Calculated properties

Compound & Symmetry & Method & Result \\
\hline
BaSO4 & Pnma & GW (G0W0@r2SCAN) & theoretical least direct gap 9.63 eV; quasiparticle weight at valence top 0.81; quasiparticle weight at conduction bottom 0.87; theoretical band gap with spin-orbit coupling 9.60 eV; theoretical least direct gap with spin-orbit coupling 9.63 eV \\
NaAg2RhF6 & R-3 & HSE06 & theoretical least direct gap 4.02 eV; theoretical band gap with spin-orbit coupling 3.74 eV \\
Rb2CoMnSe4 & Fddd & HSE06 & theoretical least direct gap 0.38 eV \\
CsIn2PuCl6 & P1 & r2SCAN+rVV10 & theoretical least direct gap 1.00 eV; theoretical band gap with spin-orbit coupling 0.86 eV \\
C2H3KN4O4 & P21/c & HSE06 & theoretical least direct gap 3.31 eV; theoretical band gap with spin-orbit coupling 3.30 eV \\
MgAl2GeN4 & I-42m & HSE06 & theoretical least direct gap 4.71 eV; theoretical band gap with spin-orbit coupling 4.70 eV \\
TlCu2ICl2 & P21/m & r2SCAN+rVV10 & theoretical least direct gap 2.35 eV; theoretical band gap with spin-orbit coupling 2.18 eV \\
Sr3H5Cl & Cmcm & HSE06 & theoretical least direct gap 3.35 eV; theoretical band gap with spin-orbit coupling 3.22 eV \\
Tl2Pa3Se8 & C2/m & r2SCAN+rVV10 & theoretical least direct gap 0.09 eV; theoretical band gap with spin-orbit coupling 0.07 eV \\
CsNCl & P21/c & HSE06 & theoretical least direct gap 5.44 eV; theoretical band gap with spin-orbit coupling 5.36 eV \\
RbSrTaS4 & P21/m & HSE06 & theoretical least direct gap 3.47 eV; theoretical band gap with spin-orbit coupling 3.46 eV; theoretical least direct gap with spin-orbit coupling 3.47 eV \\
Cs3Y3NpSe8 & R-3m & HSE06 & theoretical least direct gap 2.38 eV \\